First-principles data

Crystal & Space group & System & Functional & Formation energy of a 5 nm nanoparticle from MLIP-relaxed slabs (no DFT relaxation) [eV atom⁻¹] \\
\hline
MoN$_{2}$Zn & P6$_{3}$mc & face: (0 0 1) & r2SCAN, with faces that a learned potential relaxed and DFT didn't & -0.224 \\